Calculated properties

Within r2SCAN+rVV10 with HSE06 band edges, F-43m Li2AgSb(110) on P3221 SiO2(01-11) is found to have a band offset VBM(Li2AgSb) − VBM(SiO2) of 5.49 eV and a band offset CBM(Li2AgSb) − CBM(SiO2) of -1.71 eV. Within r²SCAN, Rb2NaBiF6 (space group Fm-3m) is found to have a hull distance of 16 meV atom⁻¹, an energy of cohesion of 3.85 eV per atom, a density of 4.74 g/cm^3 and a formation energy with SOC of -2.777 eV per atom. Within r²SCAN, TiNbAlC (space group P-3m1) is found to have an unscreened Drude plasma energy of 3.25 eV, a lowest bare plasma energy over all polarisations of 1.28 eV, an energy of the lowest plasmon mode of 17.90 eV, a solar absorptivity of the opaque material of 48 %, a light transmittance τv of a 10 nm layer of 30 % and an energy width ΔE of the hyperbolic window of 0.01 eV. C14H12Co3N2O12 (space group P-1) was studied in r2SCAN+rVV10, where its maximum phonon wavenumber equals 3729 cm-1, its mean vibrational frequency equals 947 cm-1, its Debye temperature from the mean phonon frequency equals 1817 K, its largest frequency gap in the phonon band structure equals 1477 cm-1, its ZPE equals 176.2 meV atom⁻¹ and its gravimetric heat capacity at constant volume (298 K) equals 0.864 J g⁻¹ K⁻¹. Hf2FeRh (space group P4/mmm) was studied in r²SCAN, where its Hf magnetic moment equals -0.19 Bohr magnetons, its Fe magnetic moment equals 1.53 Bohr magnetons and its Rh magnetic moment equals 0.07 Bohr magnetons. CrHf3Se6 (space group R-3) was studied in r²SCAN, where its avg. Bader charge (Cr) equals 1.04 e, its avg. Bader charge (Hf) equals 1.95 e and its avg. Bader charge (Se) equals -1.15 e. ThNi (space group Pnma) was studied in r²SCAN, where its imaginary dielectric function ε2 (interband only) at 3 eV equals 15 and its imaginary dielectric function ε2 (interband only) at 5 eV equals 9.4. Within r2SCAN+rVV10, FeVTe3 (space group P21/m) is found to have an incompressibility of 27 GPa. Within r2SCAN with spin–orbit coupling, electrons in CH4CsN3 (space group Pnma) is found to have a highest power factor normalised by the relaxation time at 300 K of 31 ×10¹⁰ W/(m K² s), a highest power factor normalised by the relaxation time at 600 K of 44 ×10¹⁰ W/(m K² s) and a highest power factor normalised by the relaxation time at 900 K of 49 ×10¹⁰ W/(m K² s). Cu2MgSe2 (space group R-3m) was studied in r²SCAN, where its heat of formation equals -0.6 eV per atom. Sr3FeBi2O9 (space group P-3m1) was studied in HSE06, where its volume equals 14 Å³ per atom. HfSeH2 (space group R3m) ((0001) biaxial strain, ε = -0.75%) was studied in r²SCAN, where its lowest zone-center optical phonon frequency (negative if imaginary) equals 171.6 cm-1.